Calculated properties

Within DFT-r2SCAN, Ca₄Tl₃Sn (#123) is found to have a unscreened plasma energy of free electrons of 6.07 eV, a least unscreened plasma energy over polarisations of 5.69 eV, a lowest plasmon of 10.75 eV, a plasmonic quality −ε1/ε2 at 633 nm of 1.8, a sunlight absorbed by an opaque piece of 26 % and a daylight through a 10 nm film of 50 %.

Within DFT-r2SCAN, BaMgIn2Ga (I-4m2) is found to have a unscreened plasma energy of free electrons of 3.90 eV, a least unscreened plasma energy over polarisations of 2.72 eV, a lowest plasmon of 10.82 eV, a plasmonic quality −ε1/ε2 at 633 nm of 0.10, a sunlight absorbed by an opaque piece of 41 % and a daylight through a 10 nm film of 20 %.

ZrCuZnSn (#47) was studied in DFT-r2SCAN, where its unscreened plasma energy of free electrons equals 4.81 eV, its least unscreened plasma energy over polarisations equals 4.58 eV, its lowest plasmon equals 14.97 eV, its sunlight absorbed by an opaque piece equals 48 %, its daylight through a 10 nm film equals 23 % and its width of hyperbolic range equals 0.00 eV.

Pd₃Zn (#139) was studied in DFT-r2SCAN, where its unscreened plasma energy of free electrons equals 4.54 eV, its least unscreened plasma energy over polarisations equals 3.38 eV, its plasmonic quality −ε1/ε2 at 633 nm equals 0.55, its sunlight absorbed by an opaque piece equals 32 %, its daylight through a 10 nm film equals 24 % and its width of hyperbolic range equals 0.00 eV.